Simulation summary

1. Al2GaYN4 (space group C2/m): LDA unit cell volume 158.8 Å³, number of atoms in the cell 16, volume per atom 9.924 Å³
2. MnNi4Si (space group C2/m): r2SCAN unit cell volume 131.0 Å³, number of formula units Z 2, volume per atom 10.92 Å³
3. AuK3Ge4 (space group Pmmn): r2SCAN cell volume 484.8 Å³, number of formula units Z 2
4. ReFeNi2 (space group Pmma): r2SCAN cell volume (Z = 2) 94.56 Å³
5. Cs2RbCl3 (space group P-3m1): r2SCAN+rVV10 unit cell volume (6 atoms) 196.1 Å³
6. Sn2CuPd (space group P-3m1): SevenNet-0 (machine-learned potential) conventional cell volume 79.78 Å³, number of atoms in the cell 4
7. Ti2Ta (space group P63/mmc): vdW-DF3-opt1 volume of the conventional unit cell (12 atoms) 198.2 Å³
8. Ge2WO5 (space group P21/c): r2SCAN conventional cell volume 385.0 Å³, number of formula units Z 4
9. In3Y2Ce (space group P4/mmm): PBEsol conventional cell volume 153.2 Å³, number of formula units Z 1, volume per atom 25.53 Å³
10. Mo5VK2S6 (space group Pm): r2SCAN+rVV10 unit-cell volume (14 atoms) 286.2 Å³
11. Ga3AlAg4Te8 (space group C2): HSE06 volume of the unit cell 986.4 Å³, number of formula units Z 2
12. Ni6Ti4ScMg (space group I4/mmm): r2SCAN volume of the conventional unit cell 336.2 Å³, number of atoms in the cell 24
13. BiVTa2 (space group P21/m): r2SCAN+rVV10 unit cell volume (80 atoms) 1706 Å³
14. fergusonite NbGdO4: SevenNet-0 (machine-learned potential) unit cell volume 315.2 Å³, number of formula units Z 4, volume per atom 13.13 Å³
15. TiZr4C5 (space group C2/m): PET-MAD-S 1.6 (machine-learned potential) unit-cell volume 252.0 Å³, number of formula units Z 2
16. Si7C (space group Cm): HSE06 unit-cell volume (Z = 2) 276.8 Å³
17. In2MgSr3 (space group P4/mmm): HSE06 cell volume 209.3 Å³, number of atoms in the cell 6
18. ErKTe2 (space group R-3m): PBEsol unit cell volume (hexagonal axes, 12 atoms) 410.0 Å³, volume per atom 34.17 Å³
19. FeCoF6 (space group P21/c): PBE+U volume of the unit cell 220.3 Å³, number of formula units Z 2, volume per atom 13.77 Å³
20. Pd8P (space group I4/mmm): r2SCAN unit cell volume (Z = 2) 263.3 Å³
21. YLaIn4 (space group F-43m): PET-MAD-S 1.6 (machine-learned potential) unit cell volume (24 atoms) 634.3 Å³
22. LiNaKAs (space group R3m): PBEsol volume of the unit cell (hexagonal axes) 329.2 Å³, number of atoms in the cell 12
23. Mn2GeMoO7 (space group Cm): PBEsol unit cell volume 281.6 Å³, number of formula units Z 2
24. In5As4P (space group Imm2): HSEsol cell volume 541.7 Å³, number of formula units Z 2
25. BrCl (space group Cmcm): r2SCAN+D4 volume of the unit cell 234.2 Å³, number of formula units Z 4
26. Pb4S3Se (space group C2/m): SevenNet-l3i5 (machine-learned potential) cell volume (16 atoms) 445.4 Å³, volume per atom 27.83 Å³
27. ZnCu2SiS4 (space group Ama2): MACE-MPA-0 (machine-learned potential) unit cell volume 589.6 Å³, number of formula units Z 4, volume per atom 18.43 Å³
28. Li4(BH4)(NH2)3 (space group I213): r2SCAN conventional cell volume 1148 Å³, number of formula units Z 8
29. ThBaO3 (space group P4/mbm): r2SCAN unit cell volume (10 atoms) 184.4 Å³
30. Li2CdGe (space group Fm-3m): r2SCAN volume of the unit cell (16 atoms) 261.6 Å³
31. MnGeCl4 (space group C2/m): r2SCAN+U+rVV10 volume of the unit cell (Z = 2) 289.3 Å³
32. Hf3C2O (space group C2/m): MACE-MPA-0 (machine-learned potential) cell volume V 294.5 Å³, number of formula units Z 4, volume per atom 12.27 Å³